Computed values

| crystal | space group | theory | result |
|---|---|---|---|
| Hf1 In1 Li1 S6 Zr1 | C2/c | r2SCAN+rVV10 | unit cell volume 1768 Å³; number of atoms in the cell 80; volume per atom 22.10 Å³ |
| Cd1 In1 Li1 Se3 | P1 | MS-B86bl | unit cell volume (6 atoms) 168.0 Å³; volume per atom 28.00 Å³ |
| Ga1 Sn1 Ti6 | P-6m2 | PET-OMat-S (machine-learned potential) | unit cell volume 138.2 Å³; number of atoms in the cell 8 |
| KBa2BiO5 | Immm | r2SCAN+rVV10 | conventional cell volume (Z = 2) 334.0 Å³ |
| Al2 As5 Ga3 | R3m | PET-OMat-S (machine-learned potential) | conventional cell volume (hexagonal axes) 711.2 Å³; number of formula units Z 3 |
| Ag4CaBi2 | R-3m | r2SCAN+D3(BJ) | unit cell volume (hexagonal axes) 476.5 Å³; number of formula units Z 3 |
| Pb27RhTi2O33 | P1 | r2SCAN+rVV10 | unit cell volume (Z = 1) 1144 Å³; volume per atom 18.16 Å³ |
| SnSi11 | Cm | DFT-PBE | cell volume (24 atoms) 516.5 Å³; volume per atom 21.52 Å³ |
| In1 O12 P3 Ti2 | R-3c | DFT-HSE06 | unit cell volume (hexagonal axes) 1420 Å³; number of formula units Z 6; volume per atom 13.15 Å³ |
| Li2BeSnSe4 | I-4 | PET-MAD-S 1.6 (machine-learned potential) | unit cell volume 371.4 Å³; number of formula units Z 2 |
| C1 F6 Si2 Ti6 | P-31m | rev-vdW-DF2 | conventional cell volume (15 atoms) 214.5 Å³ |
| FeCrTe5 | Pnnm | r2SCAN+rVV10 | unit cell volume 690.8 Å³; number of atoms in the cell 28; volume per atom 24.67 Å³ |